Calculated properties

[PBEsol+DMFT] Co5RhMoW (Amm2): Sommerfeld coefficient γ = 33.464 mJ/(mol K²)
[PBEsol+DMFT] PtCo2Mo (P4/mmm): Sommerfeld coefficient γ = 13.928 mJ/(mol K²)
[PBEsol+DMFT] Co2MnCrZr2 (Cmcm): Sommerfeld coefficient γ = 42.972 mJ/(mol K²)
[PBEsol+DMFT] Al3CuLiNiY3 (P-62c): Sommerfeld coefficient γ = 17.073 mJ/(mol K²)